First-principles data

| formula | symmetry | method | heat of formation [eV per atom] | measured |
|---|---|---|---|---|
| MgMnPd6 | I4mm | PET-OMat-S (machine-learned potential) | -0.36 | - |
| Ho2O2Se | P-3m1 | DFT-r2SCAN | -3.48 | - |
| SnZnSe2 | P3m1 | PET-OMAD-S+D3(BJ) (machine-learned potential) | -0.34 | - |
| CaMnTi2N4 | Cmcm | DFT-r2SCAN | -1.35 | - |
| MgNbZn2 | P4/mmm | DFT-r2SCAN | -0.10 | - |
| Zr7WNi8As8 | Pm | DFT-r2SCAN | -0.83 | - |
| MgZn3Se2TeS | Cm | PET-OMat-S (machine-learned potential) | -0.77 | - |
| Pt9Al2Sn | P-3m1 | DFT-PBEsol | -0.60 | - |
| BiSbTe3 | C2/m | PET-OMAD-S (machine-learned potential) | -0.02 | - |
| MoGeSi | P4/nmm | DFT-r2SCAN | -0.14 | - |
| AuInS2 | R-3m | DFT-r2SCAN | -0.53 | - |
| magnesium selenite (MgSeO3) | Pnma | r2SCAN+rVV10 | -1.81 | MgSeO3 (phase not stated): formation enthalpy = -899.75 kJ/mol, or -1.8651 eV/atom (298 K) |